Calculated properties

Calculations on In3La2Ge2 (C2/m) with r²SCAN yield an elastic modulus c11 of 119 GPa, an elastic modulus c12 of 39.4 GPa, an elastic modulus c13 of 32.7 GPa, an elastic modulus c22 of 103 GPa, an elastic modulus c23 of 46.1 GPa and an elastic modulus c33 of 95.4 GPa. Calculations on YCaIO6 (P-31c) with r²SCAN yield an electron effective mass of 0.80 m₀. With r2SCAN+rVV10, we obtain for ScSb3Te6 (R-3m) a magnitude of C_Q(Sb) of 35.1 MHz and a Sb NQR frequency ν_NQR (highest line) of 9.51 MHz. Calculations on AmKSiS4 (P21) with r2SCAN+rVV10 yield a computed energy gap of 0.4 eV. Calculations on a Sn_{Bi} center in α-Bi2O3 (site 4e at 0.02 0.18 0.36) with HSE yield an E(+/−) - E_VBM of 2.06 eV and an E_CBM - E(+/−) of 1.31 eV. Calculations on Al2AuCuTe4 (I-4) with r2SCAN+rVV10 yield a phonon cutoff frequency of 333 1/cm, a highest long-wavelength LO phonon frequency ω_LO of 329 1/cm, a phonon band centre of 150 1/cm, a Θ_D from the first moment of the phonon DOS of 289 K, a largest gap in the vibrational density of states (VDOS) of 115 1/cm and a zero-point vibrational energy (ZPVE) of 28.0 meV atom⁻¹. Calculations on hole transport in Nb3YS6 (P63/mcm) with HSE06 with spin–orbit coupling yield a Seebeck coefficient (1e+18 cm⁻³ doping, 300 K) of 413 μV K⁻¹, a Seebeck coefficient (1e+19 cm⁻³ doping, 300 K) of 222 μV K⁻¹, a Seebeck coefficient (1e+20 cm⁻³ doping, 300 K) of 83 μV K⁻¹ and a Seebeck coefficient (1e+21 cm⁻³ doping, 300 K) of 39 μV K⁻¹. Calculations on ZnCuV (I4mm) with r²SCAN yield an average net Bader charge per V atom of 0.71 e, an average net Bader charge per Cu atom of -0.47 e and an average net Bader charge per Zn atom of -0.23 e. Calculations on Sc3Mg3Pt2Au (P-62m) with r²SCAN yield a C_abs/V of a small sphere in water (400–700 nm) of 22 μm²/μm³ and a C_abs/V of a small sphere in water (700–1350 nm) of 5.6 μm²/μm³. Calculations on Zn3Cu8Y3 (Immm) with r²SCAN yield an interband imaginary permittivity ε″ at 0.5 eV of 119, an interband imaginary permittivity ε″ at 0.75 eV of 70, an interband imaginary permittivity ε″ at 1 eV of 47, an interband imaginary permittivity ε″ at 1.25 eV of 33, an interband imaginary permittivity ε″ at 1.5 eV of 22 and an interband imaginary permittivity ε″ at 2 eV of 13. With HSE, we obtain for Ga3AlSe4 (P63mc) a computed E_g^dir of 2.09 eV. With r2SCAN+U and HSE06, we obtain for PbNi(SeO3)2 (Cmc21) an elastic modulus c11 of 160 GPa, an elastic modulus c12 of 54.0 GPa, an elastic modulus c13 of 44.8 GPa, an elastic modulus c22 of 127 GPa, an elastic modulus c23 of 41.1 GPa and an elastic modulus c33 of 77.9 GPa. Calculations on Pd3NiTe8 (C2/m) with r2SCAN+rVV10 yield a plasma frequency ω_p of 4.74 eV, a Fermi-surface rms average of v_F of 6.64 ×10⁵ m/s, a ρλ of 16.1 ×10⁻¹⁶ Ω m², an ω_p,min of 4.45 eV, a maximum Drude plasma frequency of 5.00 eV and a figure of merit ρλ along the optimal transport axis of 15.1 ×10⁻¹⁶ Ω m². With r2SCAN+rVV10, we obtain for CeCaRb2Se4 (P2/m) an average volume per atom of 31 Å3/atom. With r2SCAN+U, we obtain for NiLi2O2 (Immm) (at 600 K) a median phonon mean free path for heat conduction of 17 nm, a median group velocity of heat-carrying phonons of 4.6 km s⁻¹ and a median τ of heat-carrying phonons of 3.5 ps. With r²SCAN, we obtain for CrLuB4 (Pbam) a shear modulus G of 218 GPa, a Young's modulus of 487 GPa, a Poisson's ratio of 0.12, a volumetric mass density of 7.95 g cm⁻³, a hydrostatic bulk modulus of 211 GPa and a universal elastic anisotropy index of 0.07.